Computed values

Compound & Symmetry & System & Theory & Remark & Result \\
\hline
BaFeTeO6 & P312 & - & r2SCAN & doubtful & volume 14.9 Å³ per atom \\
CuTi₂O₅ & C2/c & - & r2SCAN & - & rms displacement along one axis at 298 K (Cu) 0.074 Å; rms displacement along one axis at 298 K (Ti) 0.070 Å; rms displacement along one axis at 298 K (O) 0.080 Å \\
hexagonal MgTe(101̄0) with an antifluorite Mg₂Si(111) overlayer & - & - & r2SCAN+rVV10 & - & work of separation 0.793 J/m²; shortest distance across 2.71 Å; interface dipole -1.32 eV \\
Y₂NiRh₂Si₃ & Amm2 & - & r2SCAN & - & reflectance (450 nm) 42 %; reflectance (550 nm) 50 %; reflectance (633 nm) 53 %; reflectance (650 nm) 54 % \\
Bi₂(SO₄)₃ & C2/c & - & r2SCAN & - & r2SCAN gap without the coupling 5.03 eV \\
hexagonal SrAs(101̄0) with a rhombohedral Sr₂NI(101̄4) overlayer & - & - & r2SCAN+rVV10 & - & work of separation 0.66 J/m²; shortest distance across 2.80 Å; interface dipole -0.25 eV \\
double perovskite Ba₂LuSbO₆ & - & CB electrons & r2SCAN with spin–orbit coupling & - & Seebeck coefficient at 600 K (doping 1e+18 per cm³) -457 μV/K; Seebeck coefficient at 600 K (doping 1e+19 per cm³) -263 μV/K; Seebeck coefficient at 600 K (doping 1e+20 per cm³) -101 μV/K \\
Sr2Mg2P3 & C2/m & - & HSE06 with spin–orbit coupling & - & undoped Seebeck coefficient (best conducting, 600 K) 58 μV/K; undoped Seebeck coefficient (best conducting, 900 K) 38 μV/K; undoped Seebeck coefficient (second, 600 K) -409 μV/K; undoped Seebeck coefficient (second, 900 K) -313 μV/K; undoped Seebeck coefficient (third, 900 K) -222 μV/K \\
MgTe0.756Se0.244 & F-43m & random alloy & HSE06 & - & theoretical band gap with spin-orbit coupling 2.92 eV; theoretical gap bowing 1.49 eV \\
Sc₃Mg₇ & C2/m & - & r2SCAN & - & volume 22.9 Å³ per atom \\
SnP & I4mm & - & r2SCAN with the coupling to phonons & - & Sommerfeld coefficient γ in r2SCAN 1.58 mJ/(mol K²) \\
TiTaMnCo & F4̄3m & - & r2SCAN & - & magnetisation 0.23 T; spin polarisation at Fermi level 68 % \\
η-carbide Mo₄Ni₂C & - & - & r2SCAN & - & electron phonon coupling lambda 0.60; three lowest branches share of lambda 4 %; superconducting temperature 3.6 K; superconducting temperature anisotropic 3.8 K; superconducting temperature by McMillan's formula 3.9 K; superconducting temperature by Allen and Dynes formula 4.1 K \\
InSbS & Cm & - & r2SCAN+rVV10 and r2SCAN & - & strongest Raman line 119 cm-1; strongest Raman line percent of area 26; strongest Raman line efficiency 13000 ×10⁻⁹ per cm per sr; total Raman efficiency 48000 ×10⁻⁹ per cm per sr; mean electronic permittivity 10.44 \\
Rb₄CeU₃Te₈ & R3̄m & - & r2SCAN+rVV10 & - & sizes of spin moments (with spin-orbit coupling, Ce) 1.11 μB; sizes of spin moments (with spin-orbit coupling, U) 2.65 μB; net spin moment (with spin-orbit coupling) 9.66 μB per formula unit \\
AcCd₂BiO₆ & R3 & - & HSE06 & - & formation energy -1.62 eV per atom \\